1. InBNAs (R3m): LDA conventional cell volume (hexagonal axes, 24 atoms) 335.6 Å³, volume per atom 13.98 Å³
2. rock-salt lead monotelluride (Fm-3m): r2SCAN unit cell volume 279.0 Å³, number of formula units Z 4
3. ordered Ga₀.₃₇₅Al₀.₆₂₅P₀.₈₇₅As₀.₁₂₅ (R3m): GFN1-xTB (tight binding) cell volume V (hexagonal axes, 48 atoms) 1046 Å³
4. plutonium(III) fluoride (P6₃/mmc): r²SCAN+U unit cell volume 104.9 Å³, number of atoms in the cell 8
5. Al₂MgS₂Se₂ (C2): PET-OMat-S (machine-learned potential) conventional cell volume 340.5 Å³, number of atoms in the cell 14
6. Mo₂ZrSe₄Te₂ (P3m1): rev-vdW-DF2 volume of the unit cell 206.6 Å³, number of atoms in the cell 9
7. LuCsSSe (R3m): MS-B86bl volume of the unit cell (hexagonal axes) 361.7 Å³, number of formula units Z 3, volume per atom 30.15 Å³
8. WSiO4 (I41md): PET-OMat-S (machine-learned potential) volume of the unit cell (Z = 4) 244.4 Å³
9. ZrWN2 (P-6m2): PBEsol unit-cell volume (Z = 1) 50.14 Å³
10. TaAlNiO₆ (P-31m): r²SCAN+U cell volume (Z = 2) 171.5 Å³
11. ScAl2N3 (I-4m2): PET-OMat-S (machine-learned potential) cell volume V (12 atoms) 143.0 Å³, volume per atom 11.91 Å³
12. Ge2SSe (R-3m): r2SCAN volume of the unit cell (hexagonal axes) 248.6 Å³, number of formula units Z 3